Task: estimate the Stillinger-Weber (force field) result for Hg4Se2STe (I-42m, No. 121).
Answer: conventional cell volume (16 atoms) 457.9 Å³